Computed values

Formula  Symmetry  Case  Functional  Quasiparticle weight Z at the Fermi level by G0W0 from r2SCAN  Narrowing of the bands at the Fermi level by G0W0 from r2SCAN [%]  Occupied bandwidth by G0W0 from r2SCAN [eV]
Ba8Nb7O24  P-3m1  start: r²SCAN  G0W0 from r2SCAN  0.624  -7  0.77